Within r²SCAN, Ca6EuO(PO4)4 [R-3m] is found to have a magnetic moment of 7.0 μB/formula unit.

Within WC, FeS [P4/nmm, No. 129] (remark: not the ground state) is found to have a magnetic moment of 1.31 μB/formula unit.

Within r2SCAN+U+rVV10, LiMnRuBr6 [C2, No. 5] is found to have a total spin moment per formula unit of 0.00 μB.

Within r2SCAN+rVV10, AlTiNS2 [Pm] (remark: the magnetic order is undecided) is found to have a total magnetic moment of 0.02 μB per formula unit.

In2WO3 [P21/c, No. 14] was studied in HSE06, where its magnetic moment per formula unit equals 0.00 μB.

Within r²SCAN, MoPd12Sn3 [P4/mmm, No. 123] is found to have a total magnetic moment of 1.32 μB per formula unit.

Within r²SCAN, Li4AgF5 [C2/m, No. 12] is found to have a net moment m per formula unit of 0.00 Bohr magnetons.

MnNiF6 [R-3, No. 148] was studied in revPBE0, where its total spin moment equals 5.00 μB/formula unit.

NaCaAs [P4/nmm] was studied in r2SCAN+rVV10, where its total spin moment equals 0.00 μB per formula unit.

YbNiC2 [Amm2] was studied in r²SCAN, where its total spin moment equals 0.35 μB per formula unit.

Within r2SCAN0, CsAlO2 [Fd-3m, No. 227] is found to have a total magnetic moment of 0.00 μB per formula unit.

Within r2SCAN+rVV10, HfTe [R-3m] (remark: the magnetic order is undecided) is found to have a magnetic moment of 0.29 μB/formula unit.

Within r²SCAN, LaSc(BO3)2 [P21/m, No. 11] is found to have a net moment of 0.00 μB/formula unit.

Ta3CoGa2C [Fd-3m] was studied in r²SCAN, where its total magnetic moment equals 0.00 μB per formula unit.

Within LDA, MnCoAgGe [F-43m, No. 216] (remark: another spin order may be lower) is found to have a total spin moment of 3.79 μB per formula unit.

Within r²SCAN, IrPd4Cu9Ga2 [Cmmm, No. 65] is found to have a total magnetic moment of 0.00 μB per formula unit.

Sr3MoN4 [Pbca, No. 61] was studied in HSE06, where its magnetic moment equals 0.00 μB/formula unit.

Within r2SCAN+rVV10, CsCuBr2 [C2/c, No. 15] is found to have a total magnetic moment of 0.00 μB per formula unit.

Si3As2Se3 [P-4, No. 81] was studied in r2SCAN+rVV10, where its net magnetic moment equals 0.00 μB per formula unit.

La11YIn20O48 [F222, No. 22] was studied in HSE06, where its total spin moment per formula unit equals 0.00 μB.

Within r²SCAN, CoCl2·2H2O [I-4m2, No. 119] is found to have a net magnetic moment of 0.00 μB/formula unit.

Within PBE0, BaHfF6 [Cmme, No. 67] is found to have a magnetic moment of 0.00 μB per formula unit.

Fe7Ni5 [P4/mmm, No. 123] was studied in r²SCAN, where its net magnetic moment equals 23.2 μB per formula unit.

Within r2SCAN+rVV10, K3Pu2ZrTe6 [C2/m, No. 12] is found to have a net magnetic moment of 0.00 μB per formula unit.